Simulation summary

crystal & space group & theory & result \\
\hline
rhombohedral Sn4As3 & R-3m & r2SCAN+rVV10 & interband ε2 (0.5 eV) 19; interband ε2 (0.75 eV) 19; interband ε2 (1 eV) 38; interband ε2 (1.25 eV) 68; interband ε2 (1.5 eV) 87; interband ε2 (2 eV) 46 \\
Y9Mg5Pt4 & P4/mmm & r2SCAN & interband ε2 (0.5 eV) 89; interband ε2 (0.75 eV) 46; interband ε2 (1 eV) 29; interband ε2 (1.25 eV) 22; interband ε2 (1.5 eV) 20; interband ε2 (2 eV) 13 \\
tetragonal CaLaIr4Ga4 & P4/mmm & r2SCAN & interband ε2 (3 eV) 13; interband ε2 (5 eV) 7.8 \\
tetragonal WCo2Pt & I-4m2 & r2SCAN & interband ε2 (0.5 eV) 50; interband ε2 (0.75 eV) 45; interband ε2 (1 eV) 39; interband ε2 (1.25 eV) 36; interband ε2 (1.5 eV) 34; interband ε2 (2 eV) 28 \\
BaYPd2Al4 & Amm2 & r2SCAN & interband ε2 (3 eV) 11; interband ε2 (5 eV) 6.0 \\
orthorhombic Sc3RhGa2AlSn2 & Amm2 & r2SCAN & interband ε2 (3 eV) 20; interband ε2 (5 eV) 9.5 \\
PuSF & P4/nmm & r2SCAN & interband ε2 (3 eV) 1.5; interband ε2 (5 eV) 5.0 \\
tetragonal BaIr2Sn2 & I4/mmm & r2SCAN & interband ε2 (3 eV) 8.5; interband ε2 (5 eV) 8.4 \\
AuBi2 & Fm-3m & r2SCAN+rVV10 & interband ε2 (3 eV) 9.0; interband ε2 (5 eV) 6.1 \\
rhombohedral ScHfZr2 & R3m & r2SCAN & interband ε2 (3 eV) 13; interband ε2 (5 eV) 7.0 \\
orthorhombic Ag5Sn3 & Cmcm & r2SCAN & interband ε2 (3 eV) 8.8; interband ε2 (5 eV) 3.8 \\
tetragonal LaRhPtSn2 & P4/nmm & r2SCAN & interband ε2 (0.5 eV) 60; interband ε2 (0.75 eV) 43; interband ε2 (1 eV) 32; interband ε2 (1.25 eV) 24; interband ε2 (1.5 eV) 18; interband ε2 (2 eV) 19 \\